Simulation summary

- Pt2NiGe3 in R3m, rhombohedral: r2SCAN+rVV10 unit cell volume (hexagonal axes) 301.2 Å³, number of atoms in the cell 18
- W2Mo2SeTe7 in P3m1: optB88-vdW unit cell volume 317.7 Å³, number of formula units Z 1
- L12 NiAu3: PET-OMAD-S (machine-learned potential) unit cell volume 61.32 Å³, number of atoms in the cell 4
- Zr3Nb2Sn2Ge in Ima2: r²SCAN unit cell volume 644.5 Å³, number of formula units Z 4
- SiSbTe3 in R-3, rhombohedral: optPBE-vdW unit cell volume (hexagonal axes) 1023 Å³, number of atoms in the cell 30
- PtNiCu6 in P4/mmm, tetragonal: r²SCAN unit cell volume (Z = 1) 94.69 Å³, volume per atom 11.84 Å³
- NaAg4Br5 in C2/m, monoclinic: MACE-MPA-0 (machine-learned potential) unit cell volume (20 atoms) 511.4 Å³
- beta-Ti3Au in Pm-3n, cubic: LDA unit cell volume 124.5 Å³, number of atoms in the cell 8, volume per atom 15.56 Å³